formula; functional; remark; result
Zn-alloyed AuPb2 (Zn site fraction 6/16 on the Pb sublattice); DFT (r2SCAN); it fails the test of stability; "volume change vs. the unreacted elements 3.11 %; enthalpy of formation from the elements -0.0688 eV/atom; energy with respect to the most stable combination of other phases 0.0624 eV/atom"
pure Pd3Bi; DFT (r2SCAN); -; "volume change vs. the unreacted elements -15.35 %; enthalpy of formation from the elements -96.56 kJ/mol; energy with respect to the most stable combination of other phases -6.56 kJ/mol; Young's modulus 84.200 GPa; bulk modulus 137.9 GPa; shear modulus G 30.1 GPa"
AgIn2 with Pt on 4 of 8 Ag sites and Al on 5 of 16 In sites; DFT (r2SCAN); it fails the test of stability; "volume change vs. the unreacted elements -3.47 %; enthalpy of formation from the elements -0.272 eV/atom; energy with respect to the most stable combination of other phases 0.18 eV/atom"
pure Cu5Zn8; DFT (r2SCAN); -; "volume change vs. the unreacted elements -3.48 %; enthalpy of formation from the elements -156 kJ/mol; energy with respect to the most stable combination of other phases -52 kJ/mol; Young's modulus 192 GPa; bulk modulus 126 GPa; shear modulus G 77 GPa"
In-alloyed Cu10Sn3 (In site fraction 2/6 on the Sn sublattice); DFT (r2SCAN); -; "volume change vs. the unreacted elements -8.36 %; enthalpy of formation from the elements -0.00928 eV/atom; energy with respect to the most stable combination of other phases 0.017 eV/atom"
Au2Pb with Zn substituted for 6 of the 16 Au atoms and Bi for 2 of the 8 Pb atoms; DFT (r2SCAN); it fails the test of stability; "volume change vs. the unreacted elements -4.56 %; enthalpy of formation from the elements -0.0723 eV/atom; energy with respect to the most stable combination of other phases 0.072 eV/atom"
Zn-alloyed Pd2In (Zn site fraction 6/16 on the Pd sublattice); DFT (r2SCAN); it fails the test of stability; "volume change vs. the unreacted elements -8.17 %; enthalpy of formation from the elements -0.460 eV/atom; energy with respect to the most stable combination of other phases 0.089 eV/atom"
Zn-alloyed Ni3In7 (Zn site fraction 1/6 on the Ni sublattice); DFT (r2SCAN); -; "volume change vs. the unreacted elements -8.56 %; enthalpy of formation from the elements -0.1442 eV/atom; energy with respect to the most stable combination of other phases 0.0122 eV/atom"
Zn-alloyed Ni3Ga4 (Zn site fraction 16/32 on the Ga sublattice); DFT (r2SCAN); -; "volume change vs. the unreacted elements -8.84 %; enthalpy of formation from the elements -0.3452 eV/atom; energy with respect to the most stable combination of other phases -0.0148 eV/atom"
Cu6Sn5 with Co substituted for 6 of the 12 Cu atoms and Bi for 4 of the 10 Sn atoms; DFT (r2SCAN); it fails the test of stability; "volume change vs. the unreacted elements -11.3 %; enthalpy of formation from the elements 0.0788 eV/atom; energy with respect to the most stable combination of other phases 0.10 eV/atom"
Cu-alloyed Ag3Sn (Cu site fraction 5/18 on the Ag sublattice); DFT (r2SCAN); it fails the test of stability; "volume change vs. the unreacted elements -5.82 %; enthalpy of formation from the elements 0.0325 eV/atom; energy with respect to the most stable combination of other phases 0.056 eV/atom"
Ni3Sn4 with Ag on 3 of 9 Ni sites; DFT (r2SCAN); -; "volume change vs. the unreacted elements -7.80 %; enthalpy of formation from the elements -0.135 eV/atom; energy with respect to the most stable combination of other phases 0.031 eV/atom"